CdMg$_{2}$S$_{4}$Zn in P3m1 was studied in SCAN+rVV10, where its cell volume equals 177.3 Å³, its number of atoms in the cell equals 8 and its volume per atom equals 22.17 Å³. MoSi2-type Al$_{2}$Fe in I4/mmm was studied in r2SCAN, where its cell volume equals 75.90 Å³ and its number of formula units Z equals 2. B$_{2}$HfO$_{5}$ in P4/nbm was studied in r2SCAN, where its cell volume equals 160.2 Å³, its number of formula units Z equals 2 and its volume per atom equals 10.01 Å³. Within r2SCAN, Fe$_{3}$Rh$_{4}$Sn$_{4}$Ti$_{4}$ in P$\bar{4}$3m is found to have a cell volume of 238.8 Å³, a number of formula units Z of 1 and a volume per atom of 15.92 Å³. Hf$_{3}$Rh$_{6}$TiY$_{2}$ in I4mm was studied in r2SCAN, where its cell volume equals 427.8 Å³ and its number of formula units Z equals 2. Within PBEsol, LuPO$_{4}$ (lutetium orthophosphate) in P4/nbm is found to have a cell volume (12 atoms) of 124.3 Å³ and a volume per atom of 10.36 Å³. Y$_{2}$Zn$_{17}$ in R$\bar{3}$m was studied in optB86b-vdW, where its cell volume (hexagonal axes, 57 atoms) equals 890.4 Å³. Within PBEsol, hexagonal close-packed nickel is found to have a cell volume (2 atoms) of 20.84 Å³ and a volume per atom of 10.42 Å³. Within r²SCAN+rVV10, Cu$_{2}$InSr$_{2}$ in R$\bar{3}$m is found to have a cell volume (hexagonal axes, Z = 3) of 453.6 Å³. Within r²SCAN+rVV10, Ba2TeSe3 in Immm is found to have a cell volume (12 atoms) of 398.2 Å³. Fe2ReAl in P4/mmm was studied in r2SCAN, where its cell volume (Z = 1) equals 51.44 Å³. PbAl$_{2}$O$_{4}$ (lead aluminate) in Ama2 was studied in r2SCAN, where its cell volume equals 395.1 Å³ and its number of atoms in the cell equals 28. C$_{10}$H$_{15}$N$_{3}$O$_{8}$ in P1 was studied in rVV10, where its cell volume (36 atoms) equals 307.2 Å³. Ag$_{2}$Cs$_{2}$Se$_{4}$U in C2/m was studied in r²SCAN+rVV10, where its cell volume equals 532.6 Å³, its number of atoms in the cell equals 18 and its volume per atom equals 29.59 Å³. Within r2SCAN, Hf3TaWSi3N in P6322 is found to have a cell volume of 270.2 Å³ and a number of atoms in the cell of 18. BaO$_{6}$SrVZr in F$\bar{4}$3m was studied in r2SCAN, where its cell volume (Z = 4) equals 524.0 Å³. Within HSE06, Cl$_{6}$CsLi$_{4}$Rb in C2/m is found to have a cell volume of 578.5 Å³ and a number of formula units Z of 2. Within r2SCAN, La3Al2Ga2 in Immm is found to have a cell volume of 381.8 Å³ and a number of formula units Z of 2. PRu$_{2}$SiSr in I4mm was studied in rev-vdW-DF2, where its cell volume equals 178.7 Å³ and its number of atoms in the cell equals 10. Within r2SCAN, As$_{4}$Ca$_{3}$Sb$_{2}$Sr$_{3}$ in P$\bar{6}$2m is found to have a cell volume of 371.1 Å³ and a number of formula units Z of 1. CdPd$_{2}$V in P4/mmm was studied in PBEsol, where its cell volume (4 atoms) equals 60.14 Å³ and its volume per atom equals 15.04 Å³. Bi10MnTe7 in C2/m was studied in r²SCAN+rVV10, where its cell volume (72 atoms) equals 2437 Å³ and its volume per atom equals 33.85 Å³. Ba$_{3}$Pd$_{2}$Sn$_{4}$ in C2/m was studied in r2SCAN, where its cell volume equals 583.7 Å³ and its number of formula units Z equals 2. AgInPdPt in Pmmm was studied in SCAN, where its cell volume (4 atoms) equals 65.36 Å³ and its volume per atom equals 16.34 Å³.